- Y₅Pd₂Pt in I4/mcm, No. 140: r2SCAN meta-GGA product of resistivity and electron mean free path along the least favourable axis 38.8 ×10⁻¹⁶ Ω m², current spin polarisation P -3 %
- Ba₉As₄S₁₅ in R3m, No. 160: r2SCAN+rVV10 energy above the convex hull 7 meV atom⁻¹, cohesive energy per atom 4.51 eV/atom, density ρ 4.05 g cm⁻³
- Be₅Sc in P6/mmm, No. 191: PET-OMAD-S (machine-learned potential) bulk modulus 102 GPa
- PtTiO₄ in I4₁md, No. 109: r2SCAN meta-GGA ΔEf -1.96 eV/atom
- Y₃Pt₇Cu₂ in R3̄m, No. 166: r2SCAN meta-GGA reflectance at a wavelength of 450 nm 61 %, reflectance at a wavelength of 550 nm 59 %, reflectance at a wavelength of 633 nm 59 %, reflectance at a wavelength of 650 nm 59 %
- Y3Pt2Au in P4/mmm: r2SCAN meta-GGA D(EF) 0.56 per eV per atom
- RbCdClBr₂ in P2₁/m, No. 11: r2SCAN meta-GGA static dielectric constant ε0 7.9
- Lu₂Ir₃B₆ in Cmmm, No. 65: r2SCAN meta-GGA average volume per atom 11.6 A^3/atom
- CsCdBr3 in P63/mmc, interstitial Cd: r2SCAN+rVV10 with HSE06 band edges (remark: further charges may be stable) 300 K emission peak width (FWHM) for capture of a VBM hole by the +1 charge state 0.55 eV
- Ni8Si2P in Immm: r2SCAN meta-GGA average volume per atom 10.8 A^3/atom
- tantala in Pmmn, No. 59: r2SCAN meta-GGA vibrational free energy F_vib at T = 50 K 68 meV atom⁻¹, vibrational free energy F_vib at T = 100 K 67 meV atom⁻¹, vibrational free energy F_vib at T = 200 K 57 meV atom⁻¹, vibrational free energy F_vib at T = 298 K 40 meV atom⁻¹, vibrational free energy F_vib at T = 600 K -49 meV atom⁻¹, vibrational free energy F_vib at T = 1000 K -221 meV atom⁻¹
- NaMg₂Bi₂ in C2/m, No. 12, wavelength: 633, thickness: 10: r2SCAN+rVV10 minimum plasma frequency over polarization directions 0.49 eV, ratio of the second-largest to the largest principal plasma energy 0.12, photon-energy span of the optically clear window above the lowest-lying plasmon mode 0.00 eV, reflectance (633 nm) 51 %, plasmonic quality factor −ε1/ε2 at 633 nm 0.00, lightness L* 72
- BaAg₂(112)/LaYO₃(001) junction: r2SCAN+rVV10 (remark: this method failed a lab check: work of separation) work of separation (WoS) 0.971 J/m2
- Y₂RuP in Amm2, No. 38: DFT (PBEsol) average volume per atom 20.2 A^3/atom
- K₂Pu₂O₇ in C2/c, No. 15: r2SCAN meta-GGA net μ_spin (SOC) 3.72 μB per formula unit
- FeNi₂Zn in Cmmm, No. 65: r2SCAN meta-GGA λ_dip (reflectance) 690 nm, R at the reflectance dip 53 %
- AuSbTe in C2/c, No. 15: r2SCAN+rVV10 shifted to the HSE06 gap refractive index in the long-wavelength limit 5.91, clamped-ion dielectric permittivity ε(∞) 35.0, optical constant n at 589 nm 4.37, long-wavelength birefringence 0.677, 589 nm birefringence 0.463, threshold energy for direct absorption of 1 per micrometer 0.71 eV
- LiClF in I4/mmm, No. 139: BEEF-vdW ΔEf -1.90 eV/atom
- Mn2O3 in R-3c: PBEsol+DMFT theoretical energy band gap 0.00 eV; vs experiment: Mn2O3 (ζ, perovskite, P-1): band gap 0.45 eV (direct)
- amorphous Hf72Sr28 oxide: r2SCAN+rVV10 (remark: a learned potential made the glass) cv (harmonic, 500 K) 0.340 J/g·K, cv (harmonic, 600 K) 0.350 J/g·K
- LaIrC in P42/mmc: r2SCAN meta-GGA ε2 at 3 eV excluding the intraband (Drude) term 9.9, ε2 at 5 eV excluding the intraband (Drude) term 6.0
- TlIn3Se4 in I422: r2SCAN meta-GGA ΔEf -0.62 eV/atom
- Mg₂GeSiN₄ in Pmn2₁, No. 31, phosphorus incorporated on the silicon sublattice (P_Si): DD-RSH-CAM (+/−) thermodynamic transition level above the valence band edge 4.16 eV, (+/−) thermodynamic transition level below the conduction band edge 0.65 eV
- YFeIrO6 in P-31c, 193Ir Mössbauer spectrum: r2SCAN meta-GGA iridium isomer shift referenced to metallic iridium 0.68 mm/s